Calculated properties

crystal; space group; theory; result
IrIn2Ga; I4_1/amd, no. 141; DFT (r2SCAN); "mean Bader basin volume (Ir) 30.8 Å³; mean Bader basin volume (In) 32.9 Å³; mean Bader basin volume (Ga) 23.5 Å³"
Ca4MgSe5; R-3m, no. 166; r²SCAN+rVV10; "gap slope with pressure -42.6 meV/GPa; theoretical gap slope with log volume 2.40 eV; theoretical least direct gap slope with log volume 1.13 eV; hydrostatic bulk modulus 56.2 GPa"